First-principles data

GdZrO4 (P1) / DFT-r2SCAN / cell volume 996.5 Å³ / number of formula units Z 12
As1 Ca3 P1 (Pm-3m) / LDA+SOC / unit-cell volume 148.3 Å³ / number of formula units Z 1
SrFeO2 (Cmcm) / DFT-r2SCAN / cell volume (16 atoms) 238.6 Å³
orthorhombic tridymite (silicon(IV) oxide) (C2221) / DFT-PBE / unit-cell volume 355.4 Å³ / number of atoms in the cell 24
Ag1 Cu1 Sb1 (F-43m) / DFT-HSE06 / volume of the conventional unit cell 236.8 Å³ / number of formula units Z 4
Fe2 Ti1 Zr1 (P4/mmm) / PET-OMat-S (machine-learned potential) / conventional cell volume 57.59 Å³ / number of formula units Z 1 / volume per atom 14.40 Å³
Ga1 Na5 O4 (Pbca) / DFT-r2SCAN / conventional cell volume 1083 Å³ / number of formula units Z 8
Ga3Al3P4Sb2 (P3m1) / DFT-HSE06 / cell volume V 278.2 Å³ / number of atoms in the cell 12
Cu3PSe4 (Pmn21) / DFT-r2SCAN / conventional cell volume (Z = 2) 326.4 Å³
Mn1 O8 V3 (Cm) / r2SCAN+U / cell volume V 277.0 Å³ / number of atoms in the cell 24
C1 Si6 Sn1 (R3m) / DFT-PBE / volume of the conventional unit cell (hexagonal axes, 24 atoms) 457.6 Å³ / volume per atom 19.07 Å³
Ba3 F48 Hg1 P8 (Amm2) / DFT-r2SCAN / volume of the unit cell (120 atoms) 1817 Å³ / volume per atom 15.14 Å³
Ba1 Rh2 Zn3 (P6/mmm) / r2SCAN+rVV10 / unit cell volume 111.4 Å³ / number of atoms in the cell 6
Cs2 H2 S1 (P4mm) / r2SCAN+rVV10 / unit-cell volume 134.8 Å³ / number of atoms in the cell 5
Ca1 Si1 Sr1 (Pnma) / PET-OMAD-S (machine-learned potential) / unit cell volume (Z = 4) 350.2 Å³
Cd2 Mg3 Rh1 (P4/mmm) / DFT-r2SCAN / unit-cell volume 110.8 Å³ / number of formula units Z 1 / volume per atom 18.47 Å³